Simulation summary

ordered Mg0.5Hg0.5Te [No. 160]; perturbation theory (r²SCAN); electronic permittivity, as AMSET was given it: 8.4
Ni5Sb [No. 65]; PET-OMat-S (machine-learned potential); lowest optical phonon at the zone centre (negative if imaginary): 132.5 cm⁻¹
Eu2GdO6Sb [No. 87]; DFT-r2SCAN; energy above hull: 104 meV/atom; cohesive energy: 5.63 eV/atom; density: 7.89 g/cm³; formation energy with spin-orbit coupling: -2.822 eV/atom
alpha-Al2O3 [R-3c], N on O's site; DFT-HSE06; transition level above valence band (+3/+2): 0.97 eV; transition level below conduction band (+3/+2): 7.14 eV; transition level above valence band (+2/+1): 1.11 eV; transition level below conduction band (+2/+1): 7.00 eV; transition level above valence band (+1/0): 1.27 eV; transition level below conduction band (+1/0): 6.84 eV
C2MoTa [No. 187]; v2-sregTM; density of states within about 0.2 eV of the Fermi level: 0.517 states/eV per atom; mean Fermi velocity: 3.575 10⁵ m/s
AsCdPSn [No. 160]; r²SCAN+rVV10; vibrational free energy (50 K): 30 meV/atom; vibrational free energy (100 K): 24 meV/atom; vibrational free energy (298 K): -32 meV/atom; vibrational free energy (600 K): -178 meV/atom; vibrational free energy (1000 K): -431 meV/atom
Ag3GaZn7 [No. 156]; DFT-r2SCAN; plasma frequency: 6.70 eV; rms Fermi velocity: 10.1 ×10⁵ m/s; resistivity times mean free path: 11.9 ×10⁻¹⁶ Ω m²; lowest plasma frequency: 6.38 eV; highest plasma frequency: 6.85 eV; resistivity times mean free path along best axis: 11.4 ×10⁻¹⁶ Ω m²
Fe3O24P6SbSr2 [No. 146]; r²SCAN+U; bulk modulus: 58 GPa
Cd2NiF6 [P42/mnm]; r²SCAN+U; distance to the next valence band of its spin: 0.03 eV
Ac3AgHg2 [Cmmm]; DFT-r2SCAN; plasma frequency: 4.00 eV; rms Fermi velocity: 4.96 ×10⁵ m/s; resistivity times mean free path: 17.8 ×10⁻¹⁶ Ω m²; lowest plasma frequency: 3.55 eV; highest plasma frequency: 4.31 eV; resistivity times mean free path along best axis: 14.9 ×10⁻¹⁶ Ω m²
CaCl3H4N [No. 26]; DFT-r2SCAN; mean Bader basin volume (Ca): 13.0 Å³; mean Bader basin volume (N): 16.6 Å³; mean Bader basin volume (H): 3.2 Å³; mean Bader basin volume (Cl): 34.8 Å³
CH3KN2O [Pbca]; r²SCAN+rVV10; highest phonon frequency: 3484 cm-1; highest longitudinal phonon frequency at gamma: 3484 cm-1; mean phonon frequency: 997 cm-1; Debye temperature of the mean phonon frequency: 1912 K; widest phonon gap: 1597 cm-1; zero point energy: 185.4 meV/atom
AgF6SrTl [No. 102]; DFT-HSE06; calculated band gap: 2.79 eV
CuV2Te2O10 [P-1]; DFT-r2SCAN; volume: 11.9 Å³/atom
BiScO3 [R3c]; DFT-r2SCAN; strongest infrared line: 280 cm-1; strongest infrared line's intensity: 1524 km/mol; total infrared intensity: 5915 km/mol; highest polar longitudinal frequency: 631 cm-1
Ag2Al2Mg [No. 12], +3.6% biaxial strain in the (001) plane, other dimensions held; DFT-HSE06; lowest optical phonon at the zone centre (negative if imaginary): 55.26 cm⁻¹
CaCu4O8Sr2 [No. 65]; DFT-r2SCAN; mean Bader charge (Sr): 1.62 e; mean Bader charge (Ca): 1.58 e; mean Bader charge (Cu): 1.16 e; mean Bader charge (O): -1.18 e
natisite-type GeNa2O5Ti, antimony dopant on a germanium site (Sb_Ge), 1 in 4; BEEF-vdW; net spin moment of the cell: 0.999 μB; largest spin moment on one atom: 0.173 μB
AcLaS4Tl2 [No. 10]; r²SCAN+rVV10 shifted to the HSE06 gap; onset of direct absorption at 1 per μm: 3.33 eV; calculated onset above band gap: 0.67 eV; onset of direct absorption at 10 per μm: 3.90 eV; direct absorption at 589 nm: 0.00 per μm; efficiency of an ideal solar cell 0.5 μm thick by direct absorption: 2.0 %
MgN14P8 [No. 63]; DFT-r2SCAN; elastic constant (C11): 299 GPa; elastic constant (C12): 81.8 GPa; elastic constant (C13): 22.8 GPa; elastic constant (C22): 263 GPa; elastic constant (C23): 19.3 GPa; elastic constant (C33): 311 GPa
CaFe2O4-type BaGd2O4, at 600 K; DFT-r2SCAN; cubic forces at classical thermal displacements percent of harmonic: 22; four phonon percent of heat carrying phonons scattering: 11; tunnelling percent of conductivity: 22
S3SiTe4Y8 [No. 166]; r²SCAN+rVV10; states at the Fermi level per eV per atom of its element (Y 4d): 0.66; states at the Fermi level per eV per atom of its element (Si 3p): 0.11; states at the Fermi level per eV per atom of its element (Te 5s): 0.006; states at the Fermi level per eV per atom of its element (Te 5p): 0.095; states at the Fermi level per eV per atom of its element (S 3p): 0.050
Ca2SiTe4 [Imma], Imma order with 62% unlike pairs; DFT-PBEsol; density: 4.988 g/cm³; mean distance to the nearest neighbour: 3.046 Å; lattice constant a: 6.633 Å; lattice constant b: 12.07 Å; lattice constant c: 10.29 Å
AgAu4Mg2Zn [No. 123]; DFT-r2SCAN; states at Fermi level with spin-orbit coupling: 0.26 per eV per atom
Mo2B(001) [I4/mcm]/BeS(100) [F-43m] junction; r²SCAN+rVV10; shortest distance across: 2.34 Å; interface dipole: -1.10 eV
STi2 [No. 62]; DFT-r2SCAN; width of hyperbolic range: 0.00 eV; mean interband ε2 from 800 to 2500 nm: 46
CuZn2Zr2 [No. 12]; DFT-r2SCAN; magnetisation: 0.072 T; spin polarisation at Fermi level: -13 %
Ca3PdSn5 [No. 189]; DFT-r2SCAN; nearest neighbours (Pd–Sn): 2.90 Å; nearest neighbours (Sn–Sn): 3.04 Å; nearest neighbours (Ca–Pd): 3.06 Å
V10CuAg [C2/m]; DFT-HSE06; density of states within about 0.4 eV of the Fermi level: 0.647 states/eV per atom; shear modulus (Hill average): 55.67 GPa; Young's modulus (Hill average): 151.8 GPa; highest zone-centre vibration of the computed cell: 317.7 cm⁻¹; Poisson's ratio (Hill average): 0.363; longitudinal speed of sound in a polycrystal: 6.062 km/s
At4Ba4Si [No. 12]; r²SCAN+rVV10; energy of formation: -1.41 eV/atom
MoVW [No. 107]; DFT-r2SCAN; phonon-limited resistivity at 300 K: 4.0 μΩ cm
InSbTe3 [No. 11]; r²SCAN + spin-orbit coupling (remark: The undoped crystal's own electrons and holes change the coefficient by 10 μV/K or more up to 10²⁰ per cm³ at 300 K, up to 10²¹ at 600 K and up to 10²¹ at 900 K, and the second set's often at heavier doping and lower temperature too. Those values, of which some even have their sign reversed, hang on the overlap, and on giving electrons and holes the same relaxation time. r2SCAN can close a real gap. HSE06 gives these bands no gap); undoped conductivity over relaxation time (best conducting, 300 K): 14 ×10¹⁸ per Ω m s; undoped conductivity over relaxation time (best conducting, 600 K): 22 ×10¹⁸ per Ω m s; undoped conductivity over relaxation time (best conducting, 900 K): 32 ×10¹⁸ per Ω m s; undoped conductivity over relaxation time (second, 300 K): 14 ×10¹⁸ per Ω m s; undoped conductivity over relaxation time (second, 600 K): 22 ×10¹⁸ per Ω m s; undoped conductivity over relaxation time (second, 900 K): 31 ×10¹⁸ per Ω m s